Simulation summary

| Crystal | Symmetry | System | Functional | Remark | Result | lab value |
|---|---|---|---|---|---|---|
| tetragonal Cd2Zn3S4Se | I-4m2, #119 | - | PET-MAD-S 1.6 (machine-learned potential) | without LO-TO splitting | top optical phonon 314 cm⁻¹ | - |
| tetragonal Ca3YIn4 intermetallic | P4/mmm, #123 | - | DFT (r2SCAN) | - | energy of formation -0.59 eV per atom | - |
| monoclinic Sc4Cu2In5 intermetallic | P2/m, #10 | - | DFT (r2SCAN) | - | colour CIELAB (L*) 77; colour CIELAB (a*) 0.00; colour CIELAB (b*) 5; colour CIELAB (C*) 5 | - |
| tetragonal FePd6Te (iron palladium telluride) | P4/mmm, #123 | - | DFT (r2SCAN) | - | electrons per atom (filled shells, Fe 3d) 6.3; band centre from the Fermi level (filled shells, Fe 3d) -4.13 eV; electrons per atom (filled shells, Pd 4d) 9.3; band centre from the Fermi level (filled shells, Pd 4d) -2.79 eV; electrons per atom (filled shells, Te 5s) 1.8; band centre from the Fermi level (filled shells, Te 5s) -12.36 eV | - |
| rhombohedral Zr3N4 (zirconium(IV) nitride) | R-3m, #166 | - | hybrid DFT (HSE06) | - | computed band gap 1.91 eV | Zr3N4 (phase not stated): band gap 2.2 eV (approximate value) |
| boron phosphide (110)/hexagonal silicon nitride (10-10) | - | - | r2SCAN+rVV10 with HSE06 band edges | - | valence offset (film less substrate) 1.31 eV; conduction offset (film less substrate) -2.53 eV | - |
| trigonal PbRuTeO6 | P312, #149 | at 2.5 GPa | DFT (r2SCAN) | - | volume 13.9 Å³ per atom | - |
| Y4CuTe3 | R-3m | (01-18) surface | r2SCAN+rVV10 | - | work function 3.14 eV | - |
| monoclinic Cu2Ge2AsP3 | C2, #5 | - | DFT (r2SCAN) | - | elastic constant (C44) 43.0 GPa; elastic constant (C55) 26.5 GPa; elastic constant (C66) 27.5 GPa; elastic constant (C15) -7.5 GPa; elastic constant (C25) -6.5 GPa; elastic constant (C35) 11.4 GPa | - |
| Ta4CN | P-3m1 | partner: Cu(111) | r2SCAN+rVV10 | - | work of adhesion to Cu(111) by r2SCAN+rVV10 4.51 J/m² | - |
| NbSn2S6 (niobium tin sulfide) | - | neutral tin monovacancy in a sheet, 36-site supercell | DFT (r2SCAN) | - | height between the outermost atoms 2.918 Å; mean outward shift of the defect site's first shell of neighbours 0.093 Å; largest shift of a host atom 0.311 Å | - |
| pseudobrookite-type magnesium dititanate | - | magnesium monovacancy | r2SCAN with HSE06 band edges | - | unpaired electrons (charge +3) 1; unpaired electrons (charge +2) 2; unpaired electrons (charge +1) 1; unpaired electrons (charge 0) 0.00; unpaired electrons (charge -2) 0.00 | - |